O2PbSr (#11) by r2SCAN+rVV10 → cell volume V 153.8 Å³, number of formula units Z 2
Ge2STe (#8) by SevenNet-0 (machine-learned potential) (remark: doubtful: it relaxed to a cell whose proportions differ from the given one's by over 8%) → cell volume V 213.5 Å³, number of formula units Z 2
MgNiTe2 (#115) by PBEsol → cell volume V (4 atoms) 109.7 Å³, volume per atom 27.43 Å³
C4Cs (#166) by r2SCAN+rVV10 → cell volume V (hexagonal axes, 30 atoms) 678.9 Å³, volume per atom 22.63 Å³
C3Si (#115) by MEAM (force field) → cell volume V (4 atoms) 27.86 Å³
NaO2Pr (#141) by r2SCAN → cell volume V (16 atoms) 253.6 Å³
TaWSe3S (Pm) by rVV10 → cell volume V (6 atoms) 127.7 Å³
AsB6P2Sb3 (#156) by PET-OMat-S (machine-learned potential) → cell volume V 185.0 Å³, number of formula units Z 1